First-principles data

FeCd15Al4 in #146 was studied in PBE, where its unit cell volume (hexagonal axes, Z = 3) equals 1275 Å³.
Within r2SCAN, TaRu2RhAl2 in P4mm is found to have a unit cell volume (6 atoms) of 85.64 Å³.
Within r2SCAN+rVV10, Rb2Sn2S3 in #14 is found to have a unit cell volume of 867.2 Å³, a number of formula units Z of 4 and a volume per atom of 30.97 Å³.
beta-Cu2V2O7 in C2/c was studied in r2SCAN, where its unit cell volume equals 584.8 Å³ and its number of formula units Z equals 4.